First-principles data

At the DFT (r2SCAN) level, Mg2AuGa8 (P4/mmm) shows a magnetic moment of 0.00 μB/formula unit.